First-principles data

Al2S3 (No. 109) / PET-OMat-S (machine-learned potential) / cell volume V (20 atoms): 491.0 Å³ / volume per atom: 24.55 Å³
Fe2CoPtNi2 (No. 99) / DFT (PBEsol) / cell volume V (Z = 1): 69.71 Å³
TiCr4As3S (No. 12) / DFT (PBEsol) / cell volume V (36 atoms): 501.1 Å³
C4H15B11Br6Pb (No. 2) / r2SCAN+rVV10 / cell volume V: 1001 Å³ / number of formula units Z: 2 / volume per atom: 13.53 Å³